At the rVV10 level, a sheet of Hf3S4Se2 (P31m) (2 layers) shows a surface ionization energy of 6.13 eV. According to r2SCAN meta-GGA, a (100)-oriented BeCdSi2As4 surface (I-4, tetragonal) (outermost layer 2 As, subsurface BeCdSi2, from the bulk band edges) has a surface ionization energy of 5.17 eV. According to HSE06 hybrid DFT, a (11-20)-oriented Sr6CaSn(BO3)6 surface (R-3, rhombohedral) (outermost layer O, subsurface a half-occupied layer of Sr and Sr, from the bulk band edges) has a surface ionization energy of 5.23 eV. According to HSE06 hybrid DFT, the (100) face of Ag2VO2(PO4) (C2/m, monoclinic) (outermost layer O, subsurface O, from the bulk band edges) has a surface ionization energy of 8.19 eV.